First-principles data

- Bi2MgAlO6 (P2_1/c, No. 14): r2SCAN Bi 6s orbital occupancy per atom 1.7, occupied Bi 6s band center relative to the Fermi level -8.52 eV, Bi 6p orbital occupancy per atom 1.3, occupied Bi 6p band center relative to the Fermi level -4.22 eV, Al 3p orbital occupancy per atom 0.6, occupied Al 3p band center relative to the Fermi level -4.47 eV
- SrYPt4Si4 (P4mm, No. 99): r2SCAN stiffness matrix element C11 220 GPa, stiffness matrix element C12 80.8 GPa, stiffness matrix element C13 118 GPa, stiffness matrix element C33 209 GPa, stiffness matrix element C44 67.7 GPa, stiffness matrix element C66 15.2 GPa